Simulation summary

cubic Mg4P6N12Te (I-43m, No. 217), at a temperature of 300 K; r2SCAN; isotopically pure lattice thermal conductivity: 24 W/(m K); isochoric heat capacity: 1.89 MJ/(m³ K); heat capacity weighted anharmonic linewidth percent of frequency: 0.59; cubic forces at classical thermal displacements percent of harmonic: 12
cubic Na3SbO3 (I-43m, No. 217), at a temperature of 300 K; r2SCAN; isotopically pure lattice thermal conductivity: 3.0 W/(m K); isochoric heat capacity: 2.32 MJ/(m³ K); heat capacity weighted anharmonic linewidth percent of frequency: 2.8; cubic forces at classical thermal displacements percent of harmonic: 21